| compound | symmetry | case | method | remark | result |
|---|---|---|---|---|---|
| Mo2VO6 | P42/mnm | Va_O^{0} (site 1 of 2), supercell of 36 atoms | r2SCAN+rVV10 | - | mean density of states in a window of roughly ±0.4 eV centred on EF 0.398 states/eV per atom; degree of spin polarisation around EF 45.95 %; total spin magnetic moment of the cell 8.803 Bohr magnetons; largest local spin magnetic moment μ_spin 1.371 Bohr magnetons |
| In3Sb | Pmmm | - | r2SCAN+rVV10 | - | B0 43 GPa |
| Sc5Pt2Sb(001) surface | I4/mcm | - | r2SCAN | - | workfunction 3.9 eV |
| cubic MgPd(110)/cubic Ag2MoO4(110) interface | - | - | r2SCAN+rVV10 | this method failed a lab check: work of separation | work of separation per unit area 2.08 J m-2 |
| Ca4Nb4Sn3Ge | Amm2 | - | PET-MAD-S 1.6 (machine-learned potential) | - | G_Hill 37.39 GPa; aggregate Young's modulus Y (VRH) 94.24 GPa; highest Gamma-point phonon wavenumber of the calculated cell 234.5 cm-1; mixing energy relative to CaNbGe and CaNbSn in the I4/mmm structure 11.45 meV per atom; Poisson's ratio (Hill) 0.260; aggregate compressional wave velocity VP 4.593 km s⁻¹ |
| Sc4Pt2AgZn(11-20) surface | R-3m | film 11.6 angstroms in thickness | HSE06 | - | workfunction 3.8 eV |
| C20H12ClNO4S | P-1 | - | r2SCAN+rVV10 | - | absolute value of the nuclear quadrupole coupling constant of sulfur 32.8 MHz; highest ν_NQR(S) 18.7 MHz; EFG Vzz (Cl) 34.2 ×10²¹ V/m²; chlorine electric field gradient (EFG) asymmetry parameter 0.08; absolute value of the nuclear quadrupole coupling constant of chlorine 67.5 MHz; highest ν_NQR(Cl) 33.8 MHz |
| C8H10Br2 | C2/c | - | r2SCAN+rVV10 | - | mean Bader atomic volume of carbon 9.2 Å3; mean Bader atomic volume of hydrogen 6.2 Å3; mean Bader atomic volume of bromine 34.8 Å3 |
| Ba3MgNb2O9 | P-3m1 | T/K = 300 | r2SCAN | - | lattice thermal conductivity along the a axis 5.3 W/m-K; lattice thermal conductivity along [010] 5.3 W/m-K; κ_lat (c axis) 4.8 W/m-K |
| V2Mn3Si | Cmmm | - | r2SCAN | metallic, and in good metals electrons carry most of the heat | ratio of bulk modulus to shear modulus 1.22; longitudinal speed of sound 5.93 km s⁻¹; speed of sound (transverse waves) 3.71 km s⁻¹; average sound velocity 4.09 km s⁻¹; θD 514 K; κ_min 1.3 W/m-K |
| Cu2VSe4 | P-42m | - | r2SCAN+rVV10 | - | unscreened Drude plasma frequency ħω_p 2.17 eV; smallest principal Drude plasma energy ħω_p 1.92 eV; energy of the lowest-lying plasmon 0.91 eV; extent of the optically clear region above the plasmon energy 0.00 eV; solar absorptance at zero transmittance 71 %; T_lum (film thickness 10 nm) 49 % |
| HfV(PO4)3 | R3c | - | r2SCAN | - | splitting of the top two valence bands 0.00 eV |
| SrAu2Si2 | I4/mmm | - | r2SCAN | - | ρλ along the worst axis 20.1 ×10⁻¹⁶ Ω m² |
| MnNiAl2 | P4/mmm | wavelength: 633, thickness: 10 | r2SCAN, from the optical spectrum | - | free-carrier plasma frequency ωp 5.53 eV |
| Pb3TiO5 | P21 | - | r2SCAN | - | EFG Vzz (Ti) 2.52 ×10²¹ V/m²; titanium electric field gradient (EFG) asymmetry parameter 0.39; absolute value of the nuclear quadrupole coupling constant of titanium 15.1 MHz; highest ν_NQR(Ti) 3.18 MHz |
| NbVO5 | Pnma | Hf_V, substitution level 1/4 | r2SCAN | - | a-axis length 12.08 Å; b lattice parameter 5.618 Å; c 7.046 Å; average bond length at the dopant site (4 nearest neighbors) 1.920 Å; change in average atomic volume 3.550 % |